Simulation summary

anatase-type zirconia by PBE -> conventional cell volume 175.9 Å³, number of atoms in the cell 12, volume per atom 14.66 Å³
hexagonal Ti5Pb3 intermetallic in #193 by r2SCAN -> cell volume (16 atoms) 319.6 Å³
tetragonal Co2CeB2C in #139 by r2SCAN -> volume of the unit cell 130.1 Å³, number of formula units Z 2
tetragonal Ac3SiN4F in #140 by r2SCAN -> unit-cell volume (36 atoms) 569.2 Å³, volume per atom 15.81 Å³
tetragonal RbTl2NbSe4 (rubidium thallium niobium selenide) in #121 by PBEsol -> cell volume (Z = 2) 498.3 Å³, volume per atom 31.15 Å³
Cd3S2Te in Imm2 by r2SCAN -> cell volume (12 atoms) 340.0 Å³
hexagonal NbAu2 intermetallic in #191 by BEEF-vdW -> unit-cell volume (3 atoms) 53.70 Å³
wurtzite manganese telluride by SevenNet-0 (machine-learned potential) (remark: not the ground state) -> volume of the conventional unit cell (4 atoms) 129.7 Å³